When C10H10Cl2HgN6O2 (P-1) is calculated with HSE06+D3(BJ) (remark: doubtful), the hole conductivity effective mass (directional harmonic mean) is 2.013 m0. We ran r2SCAN on Ba2AlSn3 (Cm) and found that its interband ε_2 at 0.5 eV is 13, its interband ε_2 at 0.75 eV is 11, its interband ε_2 at 1 eV is 9.1, its interband ε_2 at 1.25 eV is 8.2, its interband ε_2 at 1.5 eV is 11 and its interband ε_2 at 2 eV is 16. When LaCo3Si2 (Imma) is calculated with r2SCAN, the La 5d electron count per atom (filled states) is 2.5, the occupied La 5d band center relative to the Fermi level is -2.86 eV, the La 4f electron count per atom (filled states) is 0.3, the occupied La 4f band center relative to the Fermi level is -1.78 eV, the Co 3d electron count per atom (filled states) is 8.0 and the occupied Co 3d band center relative to the Fermi level is -1.71 eV. When BaGa2GeS6 (P1) is calculated with r2SCAN, the E_hull is 0.0 meV atom⁻¹, the atomisation energy per atom is 4.04 eV/atom and the calculated density is 3.80 g/cm3. In experiments on BaGa2GeS6 (trigonal, R3), the density is 3.89 g/cm³ (calculated from lattice parameters, X-ray). When WAl3 (Pmm2) is calculated with HISS, the density of states within about 0.4 eV of the Fermi energy is 0.231 states/eV per atom. When rock-salt SrSe (Fm-3m) is calculated with r2SCAN+rVV10, the single-crystal elastic constant C33 is 111 GPa, the single-crystal elastic constant C44 is 22.9 GPa and the single-crystal elastic constant C66 is 22.9 GPa. We ran r2SCAN on CaCo2ZnGe2 (P-3m1) and found that its Ge 4p electron count per atom (filled states) is 3.5 and its occupied Ge 4p band center relative to the Fermi level is -3.33 eV. When electrons in SiAs4Te7 (P-3m1) is calculated with HSE06+SOC, the Seebeck coefficient at 600 K and a carrier concentration of 1e+20 cm⁻³ is -189 uV/K. When Ti2CP (P6_3/mmc) is calculated with PBEsol, the wavenumber of the lowest-lying optical phonon at the Brillouin zone centre (negative if imaginary) is 154.6 1/cm, the phonon-induced electrical resistivity parallel to the basal plane at 300 K is 41.19 μΩ·cm, the e-ph resistivity at 300 K (I ∥ c) is 28.02 μΩ·cm, the λ is 0.684 and the electronic mean free path at T = 300 K is 3.335 nm. We ran r2SCAN on Zr2NbC2 (C2/m) and found that its distance between the nearest niobium and carbon atoms is 2.14 Å and its distance between the nearest zirconium and carbon atoms is 2.23 Å. We ran r2SCAN on Re_Al in RuAl2 (I4/mmm) (1 in 18) and found that its calculated E_gap (HOMO-LUMO) is 0.000 eV. When La4FeGa3O12 (P-1) is calculated with r2SCAN+U, the mean Fe spin magnetic moment including the spin polarization it induces is 5 μB. We ran r2SCAN on Ti5Ru3 (P4/mmm) and found that its spectral reflectance R(λ) at 450 nm is 60 %, its spectral reflectance R(λ) at 550 nm is 58 %, its spectral reflectance R(λ) at 633 nm is 58 % and its spectral reflectance R(λ) at 650 nm is 57 %. When Zr2Ni2GaSb (I-42d) is calculated with r2SCAN, the ΔE(VB1–VB2) is 0.00 eV. We ran r2SCAN on Ti4NiPd (P4/mmm) and found that its mean atoms-in-molecules (AIM) basin volume for Ni is 18.0 Å³ and its mean atoms-in-molecules (AIM) basin volume for Pd is 21.1 Å³. When Z-phase NbCrN is calculated with OFR2 (remark: doubtful: it includes the strain energy of another functional's geometry), the formation energy per atom is -0.92 eV/atom. When Mn2Pt4Zn3 (C2/m) is calculated with r2SCAN, the bulk modulus B_0 is 172 GPa. When BaSn2IF5 (Pmma) is calculated with r2SCAN (remark: has imaginary modes), the ε_∞ is 4.01, the index of refraction is 2.00, the birefringence δ is 0.246, the normal-incidence reflectivity from ε_∞ is 0.112, the electronic part of the polarisability (α_el) is 22.1 Å³ per formula unit and the wavenumber of the highest-lying longitudinal polar phonon is 483 1/cm. When HfNb3O6 (R-3) is calculated with HSE06 (remark: doubtful: it includes the strain energy of another functional's geometry), the formation energy per atom is -2.87 eV/atom. We ran r2SCAN on TeO3 (P6322) (at 600 K) and found that its percentage ratio of third-order to harmonic forces under classical thermal sampling is 18, its four-phonon scattering as a percentage of all scattering of heat-carrying phonons is 4 and its Wigner coherence term as a percentage of total κ_L is 2. We ran r2SCAN+rVV10 on Tl4CeU3S12 (Im-3m) and found that its E_hull is 106 meV atom⁻¹, its atomisation energy per atom is 4.62 eV/atom, its calculated density is 6.15 g/cm3 and its formation energy per atom including spin-orbit coupling is -1.168 eV/atom. We ran r2SCAN on In5Sn2 (C2/m) and found that its calculated E_g (with SOC) is 0.00 eV. We ran r2SCAN with HSE06 band edges on Cl_O in Sr4Cu2O7 (P2_1/c) (site 4e at 0.31 0.73 0.19) (remark: further charges may be stable) and found that its (+/0) defect level above the top of the valence band is 1.43 eV and its (+/0) defect level below the bottom of the conduction band is 0.75 eV. When NaSn2VBr8 (P2/m) is calculated with r2SCAN+U+rVV10, the electron effective mass m_e* along the c direction is 1.7 m0. We ran r2SCAN+rVV10 on RbLiBeTe2 (I-4m2) and found that its distance between the nearest beryllium and tellurium atoms is 2.60 Å, its distance between the nearest lithium and tellurium atoms is 2.60 Å and its distance between the nearest rubidium and tellurium atoms is 3.75 Å. When the (100) surface of L21 ScAg2In (outermost layer half a layer of Ag, subsurface ScIn) is calculated with r2SCAN, the change in distance of the outermost Ag atoms from the slab midplane on relaxation is -0.18 Å. We ran HSE06 on dolomite-type MgCdC2O6 (R-3) and found that its electron effective mass is 0.89 m0. We ran r2SCAN on MnPt2B (R3m) and found that its shear modulus G is 49 GPa and its Young's modulus is 136 GPa. When ScIrPdZn (F-43m) is calculated with r2SCAN, the Zn 3d electron count per atom (filled states) is 10 and the occupied Zn 3d band center relative to the Fermi level is -7.24 eV. We ran PBEsol on the (100) surface of V8Au (I4/mmm) (8.9 Å film) and found that its density of states within about 0.2 eV of the Fermi energy is 1.102 states/eV per atom, its spin polarization ratio near the Fermi energy is 3.85 % and its maximum atom-resolved spin moment is 1.145 μB. When Pd5InS (P4/mmm) is calculated with r2SCAN, the shear modulus G is 40.5 GPa, the Young's modulus is 112 GPa, the negative ratio of transverse to axial strain is 0.38, the calculated density is 10.2 g/cm3, the K is 155 GPa and the universal anisotropic index is 0.78. When CaNiCN (P4/nmm) is calculated with vdW-DF3-opt2, the density of states within about 0.2 eV of the Fermi energy is 0.329 states/eV per atom.